Simulation summary

formula	symmetry	theory	computed E<sub>g</sub> [eV]
TaMo<sub>2</sub>Te<sub>4</sub>Se<sub>2</sub>	R3m	HSE06	0.0